DFT results

Formula  Space group  Theory  Result
Rb$_{2}$Ca$_{2}$Si$_{3}$O$_{9}$  Pc, no. 7  DFT (r2SCAN)  mean Bader basin volume (Rb) 27.0 Å³; mean Bader basin volume (Ca) 12.9 Å³; mean Bader basin volume (Si) 2.9 Å³; mean Bader basin volume (O) 18.4 Å³
PbTc2O6  R-3m  DFT (r2SCAN)  mean Bader basin volume (Pb) 22.3 Å³; mean Bader basin volume (Tc) 9.6 Å³; mean Bader basin volume (O) 12.2 Å³
Rb2KZn2F7  #139  DFT (r2SCAN)  mean Bader basin volume (Rb) 24.4 Å³; mean Bader basin volume (K) 17.6 Å³; mean Bader basin volume (Zn) 8.4 Å³; mean Bader basin volume (F) 14.1 Å³
Li$_{2}$AlB$_{5}$O$_{10}$  P2$_{1}$/c, no. 14  DFT (r2SCAN)  mean Bader basin volume (Li) 3.3 Å³; mean Bader basin volume (Al) 3.6 Å³; mean Bader basin volume (B) 1.5 Å³; mean Bader basin volume (O) 16.8 Å³
YbOsO3  Cmcm  DFT (r2SCAN)  mean Bader basin volume (Yb) 12.0 Å³; mean Bader basin volume (Os) 12.4 Å³; mean Bader basin volume (O) 10.6 Å³
Mg$_{6}$Au$_{5}$Zn  Immm, no. 71  DFT (r2SCAN)  mean Bader basin volume (Mg) 5.8 Å³; mean Bader basin volume (Au) 30.5 Å³; mean Bader basin volume (Zn) 22.4 Å³
Ag$_{4}$Si  P$\bar{4}$2$_{1}$c, no. 114  DFT (r2SCAN)  mean Bader basin volume (Ag) 18.5 Å³; mean Bader basin volume (Si) 14.0 Å³
ScHfPtCu  F$\bar{4}$3m, no. 216  DFT (r2SCAN)  mean Bader basin volume (Sc) 10.4 Å³; mean Bader basin volume (Hf) 14.3 Å³; mean Bader basin volume (Pt) 27.3 Å³; mean Bader basin volume (Cu) 17.8 Å³
Ta$_{6}$NbW  Cmmm, no. 65  DFT (r2SCAN)  mean Bader basin volume (Ta) 17.4 Å³; mean Bader basin volume (Nb) 16.5 Å³; mean Bader basin volume (W) 20.8 Å³
LaNiPdAl$_{5}$  Imm2, no. 44  DFT (r2SCAN)  mean Bader basin volume (La) 22.7 Å³; mean Bader basin volume (Ni) 28.4 Å³; mean Bader basin volume (Pd) 32.9 Å³; mean Bader basin volume (Al) 11.7 Å³